Formula & Theory & Remark & ε(0) \\
\hline
Al-Si-O-N glass (cation ratio Al:Si = 60:40, N/(N+O) = 0.27) & r²SCAN & a learned potential made the glass & 8.035 \\